Simulation summary

Compound; Case; Functional; Remark; Pairing energy ((N_O–Li_i)^{••••••} from N_O^{•••••} + Li_i^{•}, isolated defects minus complex) [eV]
m-HfO2; Li_i–N_O complex; hybrid DFT (HSE06); "N_O–Li_i(+6) may not be converged; N_O(+5) may not be converged"; -0.32